Computed values

tetragonal Al₂PSb (P4̄m2), +0.75% uniaxial strain parallel to [001] by DFT (LDA) (remark: doubtful) → effective mass of electrons 0.26 m0
monoclinic Li₂CaHfO₄ (P2/c) by DFT-r2SCAN → magnetic moment per atom 0.00 μB per atom
NbP2 (C2/m), neutral P vacancy (4-fold site), 36-atom cell by DFT-PBE (remark: doubtful) → total magnetization of the cell 0.001 μ_B, maximum local spin moment 0.000 μ_B
orthorhombic BaAu₂SiS₄ (I222) by DFT-HSE06 → E_form -0.96 eV/atom
Ra3PdSe5 (P21/m) by r2SCAN+rVV10 → average volume per atom 33.2 A^3/atom
orthorhombic SrCdSbAs (Pnma) by DFT-r2SCAN → mass per unit volume 5.97 g/cm^3, signed distance to the hull of all other phases (positive above) 43 meV/atom, cohesive energy (E_coh) 2.82 eV/atom, N(EF) 0.045 per eV per atom
rhombohedral Y₄Rh₉Ge₅ (R3̄m) by DFT-r2SCAN → mass per unit volume 8.93 g/cm^3, signed distance to the hull of all other phases (positive above) 13 meV/atom, cohesive energy (E_coh) 5.62 eV/atom, N(EF) 0.47 per eV per atom
trigonal ZrSeTe (P3m1), atomically thin sheet, 3-layer slab by PBE+D3(BJ) → energy of cleavage 0.51 J m-2
hexagonal niobium(IV) selenide (NbSe₂) (P6₃/mmc), atomically thin sheet, 2-layer slab by DFT (LDA) → energy of cleavage 0.38 J m-2
orthorhombic CrFeAs (Pnma) by DFT-r2SCAN → mass per unit volume 6.93 g/cm^3, cohesive energy (E_coh) 3.83 eV/atom, N(EF) 0.246 per eV per atom
rhombohedral BST 50/50 (BaSrTi₂O₆) (R3m) by DD-r2SCANH with spin-orbit coupling → theoretical VBM–CBM gap 4.05 eV [measured: Ba0.5Sr0.5TiO3 (alloy, Pm-3m): optical gap = 3.2 eV (film, spin-coated at 8000 rpm on Si, annealed at 850 C, Tauc plot from reflectance)]
cubic disodium oxide (Na₂O) (Fm3̄m), -1% uniaxial strain parallel to [001] by DFT-PBEsol → lowest q = 0 optical phonon frequency ν_opt (minus sign if imaginary) 238.7 cm⁻¹, average lattice thermal conductivity at 300 K 8.387 W/(m K), lattice contribution to the thermal conductivity normal to the c axis at 300 K 8.501 W/(m K), lattice thermal conductivity parallel to c (300 K) 8.160 W/(m K), κl,avg (300 K, no isotope scattering) 8.388 W/(m K)
hexagonal molybdenum monophosphide (MoP) (P6̄m2), ε_biax = +3% in the (101̄0) plane by DFT-PBEsol → cell parameter along the c axis 3.269 angstrom, mass per unit volume 7.199 g/cm^3, average nearest-neighbor distance 2.457 angstrom, shortest Mo nearest-neighbour distance 2.457 angstrom, largest Mo–ligand distance in the first coordination shell 2.484 angstrom, strain perpendicular to the (101̄0) plane -2.328 % [measured: unstrained MoP (WC type, hexagonal, P-6m2): a = 3.23, c = 3.207 Å; unstrained MoP (hexagonal, P-6m2): density = 7.34 g/cm³ (298 K)]
tetragonal Li₂ZnO₂ (P4₂/nmc) by r2SCAN+rVV10 → E_form -1.84 eV/atom
cubic Ce₃Sb (Pm3̄m) by DFT-PBE → mass per unit volume 8.32 g/cm^3, signed distance to the hull of all other phases (positive above) -7 meV/atom, cohesive energy (E_coh) 4.52 eV/atom, N(EF) 2.45 per eV per atom
trigonal Sc₂Pt₅In₄ (P3m1) by DFT-r2SCAN → mass per unit volume 12.27 g/cm^3, signed distance to the hull of all other phases (positive above) 18 meV/atom, cohesive energy (E_coh) 5.08 eV/atom, N(EF) 0.38 per eV per atom